compound	symmetry	case	theory	third-order force as a percentage of the second-order force for classical thermal displacements	4ph percentage of the scattering rate of heat-carrying modes	percent of lattice heat conduction due to interband phonon tunneling
trigonal Ag2FeScO4	P-3m1, #164	at 600 K	r²SCAN+U	25	20	5